Simulation summary

With r2SCAN meta-GGA, we obtain for ZrOsGe (P-62m) a K_0 of 213 GPa.
With r2SCAN meta-GGA, we obtain for Mg3V2Al18 (Fd-3m) a K_0 of 94 GPa.
With r2SCAN meta-GGA, we obtain for Hf5N2 (C2/c) a K_0 of 174 GPa.
Calculations on ordered Mg0.5Hg0.5S (P-4m2) with r2SCAN meta-GGA yield a K_0 of 59 GPa.
With r2SCAN meta-GGA, we obtain for Ca4Cu3Zn2P5 (P63/mmc) a K_0 of 78 GPa.
Calculations on Ba2ScO4 (I4/mmm) with r2SCAN meta-GGA yield a K_0 of 96 GPa.
With r2SCAN meta-GGA, we obtain for Ca4AsPO (I4mm) a K_0 of 63 GPa.
Calculations on C4H6Ag2F6O7S2 (P-1) with r2SCAN+rVV10 yield a K_0 of 18 GPa.
Calculations on Hf4IrCu (P4/mmm) with r2SCAN meta-GGA yield a K_0 of 147 GPa.
Calculations on La2Pd2GeAs (P-6m2) with DFT (PBEsol) yield a K_0 of 98 GPa.
With r2SCAN meta-GGA, we obtain for ordered AuSb0.5As0.5 (R-3m) a K_0 of 102 GPa.
With SevenNet-l3i5 (machine-learned potential), we obtain for Sr2Ag2CoO2Se2 (I4/mmm) a K_0 of 63 GPa.
Calculations on Mg3CoO4 (I-43m) with r2SCAN+U yield a K_0 of 173 GPa.
With r2SCAN meta-GGA, we obtain for LaZnAlGe2 (P3m1) a K_0 of 73 GPa.
With r2SCAN meta-GGA, we obtain for MgMnAu6 (C2/m) a K_0 of 132 GPa.
With HSE06 hybrid DFT, we obtain for TlSbF6 (thallium(I) hexafluoroantimonate) (R-3m) (C2/m before relaxation) a K_0 of 15 GPa.